First-principles data

Nd2Ta2O7Cl2 (space group C2/m); r²SCAN; specific isochoric heat capacity c_v at T = 298 K 0.314 J/(g K)
CsHBrCl (space group Ima2); r2SCAN+rVV10; specific isochoric heat capacity c_v at T = 298 K 0.324 J/(g K)
CuAlSiSe4 (space group I-4); r²SCAN; specific isochoric heat capacity c_v at T = 298 K 0.364 J/(g K)
ZnTaO3F (space group P-1); r²SCAN; specific isochoric heat capacity c_v at T = 298 K 0.372 J/(g K)
BiSbS3 (space group Pnma); r2SCAN+rVV10; specific isochoric heat capacity c_v at T = 298 K 0.275 J/(g K)
half-Heusler ZrNiGe (space group F-43m); r²SCAN; specific isochoric heat capacity c_v at T = 298 K 0.311 J/(g K)
CuNO3 (space group R-3c); r²SCAN; specific isochoric heat capacity c_v at T = 298 K 0.675 J/(g K)
La2SiO4(CN2) (space group P2_1/c); r²SCAN; specific isochoric heat capacity c_v at T = 298 K 0.425 J/(g K)
gadolinium disilicate (space group C2/m); r²SCAN; specific isochoric heat capacity c_v at T = 298 K 0.395 J/(g K)
tristrontium diarsenide (space group Pnma); r2SCAN+rVV10; specific isochoric heat capacity c_v at T = 298 K 0.294 J/(g K)
CaCuP4O12 (space group C2/c); r²SCAN; specific isochoric heat capacity c_v at T = 298 K 0.680 J/(g K)
Bi4Te5S (space group Cm); r2SCAN+rVV10; specific isochoric heat capacity c_v at T = 298 K 0.162 J/(g K)
Mg3Fe2O7 (space group Cmc21); r2SCAN+U; specific isochoric heat capacity c_v at T = 298 K 0.762 J/(g K)
Zn2AlCr3S8 (space group R-3m); r²SCAN; specific isochoric heat capacity c_v at T = 298 K 0.535 J/(g K)
caesium hexafluoroplatinate(IV) (space group P-3m1); r²SCAN; specific isochoric heat capacity c_v at T = 298 K 0.337 J/(g K)
Ca3MgO4 (space group Cmmm); r²SCAN; specific isochoric heat capacity c_v at T = 298 K 0.790 J/(g K)